[r2SCAN meta-GGA] orthorhombic ScNiGa₃ (Pnma, orthorhombic): unit cell volume (Z = 4) = 317.0 Å³
[r2SCAN meta-GGA] rhombohedral Co₉NiH₂ (R-3m, rhombohedral): unit cell volume (hexagonal axes, Z = 3) = 337.3 Å³
[r2SCAN meta-GGA] hexagonal Mo₅Ge₃ (P6₃/mcm, hexagonal): unit cell volume (Z = 2) = 243.8 Å³
[PET-MAD-S 1.6 (machine-learned potential)] CdHgSe2 (Pmn21): cell volume V = 234.6 Å³, number of formula units Z = 2, volume per atom = 29.33 Å³
[r2SCAN meta-GGA] cubic PdRh₂Se₄ (Fd-3m, cubic): volume of the conventional unit cell (Z = 8) = 1123 Å³
[DFT (PBEsol)] Li2Cr2CS (P4mm): unit-cell volume = 70.20 Å³, number of formula units Z = 1, volume per atom = 11.70 Å³
[r²SCAN+rVV10] monoclinic C₁₀H₁₀Br₄MnN₂ (C2/c, monoclinic): cell volume V (Z = 4) = 1325 Å³
[r2SCAN meta-GGA] tetragonal V₂RhAl₂ (I4/mmm, tetragonal): unit cell volume (10 atoms) = 137.0 Å³